Simulation summary

Compound & Case & Functional & Net spin moment (charge +3) [μB] & Net spin moment (charge +2) [μB] & Net spin moment (charge +1) [μB] \\
\hline
bixbyite In$_2$O$_3$ & Hf–vacancy defect pair ($\mathrm{Hf_{In}}$–$\mathrm{V_{O}}$) & HSE & 0 & 1 & 0 \\